Calculated properties

Mg2ZnO3 [P42/mmc] by HSE06 hybrid DFT -> computed direct band gap 3.727 eV
EuRh3B2 [P6/mmm] by r2SCAN+U -> magnetic ordering (Curie) temperature 105 K, magnetic transition temperature (MFA) 148 K, Curie–Weiss temperature 148 K, bandwidth of the spin-wave dispersion 17 meV [measured: EuRh3B2 (phase not stated): Curie temperature 46 K, Curie-Weiss temperature -40 K]